Simulation summary

Y$_3$BeCrS$_7$ (P6$_3$) was studied in r2SCAN shifted to the HSE06 gap, where its refractive index at 589 nm (across c) equals 2.84 and its refractive index at 589 nm (along c) equals 2.99.

C$_{12}$H$_{24}$Cl$_2$CuN$_4$O$_{18}$Sr$_2$ (P$\bar{1}$) was studied in r2SCAN+rVV10 shifted to the HSE06 gap, where its refractive index at 589 nm (at 46° from b) equals 1.54, its refractive index at 589 nm (at 44° from a) equals 1.69 and its refractive index at 589 nm (at 13° from c) equals 1.74.

Within r2SCAN+U shifted to the HSE06 gap, BaCaCoO$_4$ (P2$_1$/m) is found to have a refractive index at 589 nm (nearly perpendicular to the ac plane) of 2.00, a refractive index at 589 nm (at 25° from c) of 2.06 and a refractive index at 589 nm (at 43° from a) of 2.11.

CuFrS$_{3}$Zr (Cmcm, no. 63) was studied in r2SCAN shifted to the HSE06 gap, where its refractive index at 589 nm (along a) equals 2.95, its refractive index at 589 nm (along b) equals 2.61 and its refractive index at 589 nm (along c) equals 3.29.

Within r2SCAN+rVV10 shifted to the HSE06 gap, RbPu$_2$Cl$_7$ (Cmmm) is found to have a refractive index at 589 nm (along a) of 1.71, a refractive index at 589 nm (along b) of 1.73 and a refractive index at 589 nm (along c) of 1.70. Measurements on RbPu2Cl7 (phase not stated) find a refractive index of 1.8 (at 589 nm).

LaBiO$_3$ (Pnma) was studied in r2SCAN shifted to the HSE06 gap, where its refractive index at 589 nm (along a) equals 2.22, its refractive index at 589 nm (along b) equals 2.25 and its refractive index at 589 nm (along c) equals 2.30.

Within r2SCAN+U+rVV10 shifted to the HSE06 gap, Rb3MnCl5 (I4/mcm) is found to have a refractive index at 589 nm (across c) of 1.65 and a refractive index at 589 nm (along c) of 1.66.

Within r2SCAN+rVV10 shifted to the HSE06 gap, MgPTe$_3$ (C2/m) is found to have a refractive index at 589 nm (perpendicular to the ab plane) of 3.02, a refractive index at 589 nm (along b) of 3.80 and a refractive index at 589 nm (along a) of 3.81.

Within r2SCAN+U shifted to the HSE06 gap, K4NiF6 (R-3c) is found to have a refractive index at 589 nm (across c) of 1.44 and a refractive index at 589 nm (along c) of 1.45.

C15H11BrO2S (P-1) was studied in r2SCAN+rVV10 shifted to the HSE06 gap, where its refractive index at 589 nm (at 19° from b) equals 1.63, its refractive index at 589 nm (at 35° from a) equals 1.98 and its refractive index at 589 nm (at 26° from c) equals 2.32.

K$_3$Cd$_2$PdF$_9$ (P$\bar{3}$m1) was studied in r2SCAN shifted to the HSE06 gap, where its refractive index at 589 nm (across c) equals 1.54 and its refractive index at 589 nm (along c) equals 1.52.

Cs$_4$PuCl$_7$ (C2/m) was studied in r2SCAN+rVV10 shifted to the HSE06 gap, where its refractive index at 589 nm (at 20° from c) equals 1.57, its refractive index at 589 nm (along b) equals 1.58 and its refractive index at 589 nm (at 34° from a) equals 1.58.

Mg$_2$Zn$_3$SeS$_4$ (I$\bar{4}$m2) was studied in r2SCAN shifted to the HSE06 gap, where its refractive index at 589 nm (across c) equals 2.26 and its refractive index at 589 nm (along c) equals 2.25.

Within r2SCAN+rVV10 shifted to the HSE06 gap, K2PuBr4Cl2 (C2/m) is found to have a refractive index at 589 nm (nearly perpendicular to the bc plane) of 1.85, a refractive index at 589 nm (along b) of 1.91 and a refractive index at 589 nm (at 3° from c) of 1.98.

Ba$_2$SiO$_2$S$_2$ (P2$_1$/m) was studied in r2SCAN shifted to the HSE06 gap, where its refractive index at 589 nm (along b) equals 1.99, its refractive index at 589 nm (at 35° from a) equals 2.01 and its refractive index at 589 nm (at 16° from c) equals 2.07.

bodieite (Bi$_2$(SO$_4$)(TeO$_3$)$_2$) was studied in r2SCAN shifted to the HSE06 gap, where its refractive index at 589 nm (at 7° from a) equals 2.02, its refractive index at 589 nm (along b) equals 2.07 and its refractive index at 589 nm (nearly perpendicular to the ab plane) equals 2.15.